{"formula": "Ni5Al", "sg": "P4/mmm", "xc": "LDA", "volume of the conventional unit cell [Å³]": 62.97, "number of atoms in the cell": 6}
{"formula": "Ti2Ni2Zn3", "sg": "R-3m", "xc": "PBEsol", "volume of the conventional unit cell (hexagonal axes) [Å³]": 284.3, "number of formula units Z": 3}
{"formula": "intermetallic Pd6AuIn5", "sg": "Immm, orthorhombic", "xc": "PET-MAD-S 1.6 (machine-learned potential)", "volume of the conventional unit cell [Å³]": 413.5, "number of atoms in the cell": 24}
{"formula": "CdNaS3Sb", "sg": "C2/c, monoclinic", "xc": "r2SCAN", "volume of the conventional unit cell [Å³]": 1131, "number of formula units Z": 8, "volume per atom [Å³]": 23.57}